Co4Fe2InGe (P4/nmm) was studied in PET-OMat-S (machine-learned potential), where its unit cell volume equals 200.9 Å³ and its number of atoms in the cell equals 16. LiMgPt2Ru3IrO16 (Imm2) was studied in DFT-r2SCAN, where its volume of the conventional unit cell (48 atoms) equals 505.4 Å³ and its volume per atom equals 10.53 Å³. YPt4In4 (P6_3/mmc) was studied in DFT-r2SCAN, where its volume of the conventional unit cell (18 atoms) equals 362.5 Å³. Within r²SCAN+D3(BJ), Y2AsPSe8 (C2) is found to have a conventional cell volume (24 atoms) of 634.0 Å³. Ba3Sr2ZnO6 (C2) was studied in rigid-ion Morse (force field), where its cell volume (24 atoms) equals 430.3 Å³. Within DFT-PBEsol, K2Cu2TiSe4 (C222) is found to have a unit cell volume of 425.8 Å³ and a number of formula units Z of 2. Sr2AgCd (Amm2) was studied in DFT-r2SCAN, where its unit cell volume equals 269.6 Å³, its number of formula units Z equals 2 and its volume per atom equals 33.70 Å³. tetragonal germanium(IV) sulfide (I-42d) was studied in r²SCAN+D3(BJ), where its conventional cell volume equals 278.6 Å³, its number of atoms in the cell equals 12 and its volume per atom equals 23.21 Å³. TiSnF6 (P2_13) was studied in DFT-r2SCAN, where its volume of the unit cell (Z = 4) equals 518.1 Å³. ZrGa2 (P6/mmm) was studied in DFT (LDA), where its volume of the conventional unit cell equals 50.52 Å³, its number of atoms in the cell equals 3 and its volume per atom equals 16.84 Å³. RbRhIrSb2 (I-4m2) was studied in r²SCAN+rVV10, where its unit cell volume (10 atoms) equals 258.4 Å³ and its volume per atom equals 25.84 Å³. RuNi2Ga (P4/mmm) was studied in DFT (LDA), where its cell volume V equals 46.42 Å³ and its number of formula units Z equals 1. Within PET-OMAD-S+D3(BJ) (machine-learned potential), LiCaP (P-62m) is found to have a cell volume (Z = 3) of 160.1 Å³ and a volume per atom of 17.79 Å³. Within PET-OMat-S (machine-learned potential), PdIr (R-3m) is found to have a unit cell volume (hexagonal axes) of 178.1 Å³ and a number of atoms in the cell of 12. Within rVV10, CdAt2 (R-3m) is found to have a unit cell volume (hexagonal axes, 18 atoms) of 709.8 Å³. Within r²SCANh, PbFe12O19 (P63/mmc) is found to have a volume of the unit cell of 685.4 Å³ and a number of formula units Z of 2.